Simulation summary

As measured, Nb2O5 (B, C2/c) has a refractive index of 2.64 (at 632.8 nm). Nb2O5 (space group P212121) was studied in r2SCAN shifted to the HSE06 gap, where its refractive index extrapolated to infinite wavelength equals 2.10, its electronic dielectric constant equals 4.43, its refractive index at a wavelength of 589 nm equals 2.17, its Δn (long-wavelength limit) equals 0.076, its Δn(589 nm) equals 0.081 and its Abbe coefficient equals 24.
CsRhP2S7 (space group #5) was studied in r2SCAN+rVV10 shifted to the HSE06 gap, where its refractive index extrapolated to infinite wavelength equals 2.35, its electronic dielectric constant equals 5.52, its refractive index at a wavelength of 589 nm equals 2.51, its Δn (long-wavelength limit) equals 0.260, its Δn(589 nm) equals 0.346 and its optical absorption edge at 1 μm⁻¹ (direct transitions only) equals 2.71 eV.
C3H3N3O2 (space group P21/c) was studied in r2SCAN+rVV10 shifted to the HSE06 gap, where its refractive index extrapolated to infinite wavelength equals 1.85, its electronic dielectric constant equals 3.44, its refractive index at a wavelength of 589 nm equals 1.94, its Δn (long-wavelength limit) equals 0.579, its Δn(589 nm) equals 0.692 and its Abbe coefficient equals 11.
Within r2SCAN+rVV10 shifted to the HSE06 gap, Bi2SeS2 (space group #71) is found to have a refractive index extrapolated to infinite wavelength of 3.81, an electronic dielectric constant of 14.5, a refractive index at a wavelength of 589 nm of 4.86, a Δn (long-wavelength limit) of 0.193, a Δn(589 nm) of 1.403 and an optical absorption edge at 1 μm⁻¹ (direct transitions only) of 1.38 eV.
Within r2SCAN shifted to the HSE06 gap, RbLa9Ir4O24 (space group I4/m) is found to have a refractive index extrapolated to infinite wavelength of 2.46, an electronic dielectric constant of 6.04, a refractive index at a wavelength of 589 nm of 2.20, a Δn (long-wavelength limit) of 0.138, a Δn(589 nm) of 0.317 and an optical absorption edge at 1 μm⁻¹ (direct transitions only) of 1.51 eV.
Within r2SCAN shifted to the HSE06 gap, AgIrF5 (space group #15) is found to have a refractive index extrapolated to infinite wavelength of 1.89, an electronic dielectric constant of 3.57, a refractive index at a wavelength of 589 nm of 2.15, a Δn (long-wavelength limit) of 0.264, a Δn(589 nm) of 0.573 and an optical absorption edge at 1 μm⁻¹ (direct transitions only) of 2.24 eV.
Within r2SCAN+rVV10 shifted to the HSE06 gap, NpOAt (space group #129) is found to have a refractive index extrapolated to infinite wavelength of 2.33, an electronic dielectric constant of 5.42, a refractive index at a wavelength of 589 nm of 2.46, a Δn (long-wavelength limit) of 0.137, a Δn(589 nm) of 0.187 and an Abbe coefficient of 10.
Within r2SCAN shifted to the HSE06 gap+SOC, AgPbCl3 (space group #8) is found to have a refractive index extrapolated to infinite wavelength of 2.09, an electronic dielectric constant of 4.38, a refractive index at a wavelength of 589 nm of 2.20, a Δn (long-wavelength limit) of 0.084, a Δn(589 nm) of 0.110 and an Abbe coefficient of 13.
Within r2SCAN+rVV10 shifted to the HSE06 gap, LiSc2Br6 (space group #15) is found to have a refractive index extrapolated to infinite wavelength of 2.13, an electronic dielectric constant of 4.52, a refractive index at a wavelength of 589 nm of 2.64, a Δn (long-wavelength limit) of 0.415, a Δn(589 nm) of 2.363 and an optical absorption edge at 1 μm⁻¹ (direct transitions only) of 1.65 eV.
Within r2SCAN shifted to the HSE06 gap, Tl3Sc(BO3)2 (space group P-3m1) is found to have a refractive index extrapolated to infinite wavelength of 2.26, an electronic dielectric constant of 5.12, a refractive index at a wavelength of 589 nm of 2.40, a Δn (long-wavelength limit) of 0.193, a Δn(589 nm) of 0.244 and an Abbe coefficient of 11.
C6H12CuN2O4 (space group #14) was studied in r2SCAN+rVV10 shifted to the HSE06 gap, where its refractive index extrapolated to infinite wavelength equals 1.63, its electronic dielectric constant equals 2.65, its refractive index at a wavelength of 589 nm equals 1.65, its Δn (long-wavelength limit) equals 0.147, its Δn(589 nm) equals 0.161 and its Abbe coefficient equals 53.
Within r2SCAN shifted to the HSE06 gap, Cu2TiSe3 (space group C2/m) is found to have a refractive index extrapolated to infinite wavelength of 3.61, an electronic dielectric constant of 13.1, a refractive index at a wavelength of 589 nm of 3.95, a Δn (long-wavelength limit) of 0.397, a Δn(589 nm) of 0.430 and an optical absorption edge at 1 μm⁻¹ (direct transitions only) of 1.02 eV.